Calculated properties

Compound & Space group & Method & Result \\
\hline
SrPb2IrO6 & P21/c & r²SCAN & density of states at the Fermi energy including spin-orbit interaction 0.15 per eV per atom \\
TaO2 & I41/amd & r²SCAN & density of states at the Fermi energy including spin-orbit interaction 0.21 per eV per atom; spin-orbit-corrected cohesive energy E_coh 7.17 eV atom⁻¹ \\
Cu9Au2Ge & P4/mmm & r²SCAN & density of states at the Fermi energy including spin-orbit interaction 0.30 per eV per atom \\
InPtTi & #189 & r²SCAN & density of states at the Fermi energy including spin-orbit interaction 0.23 per eV per atom \\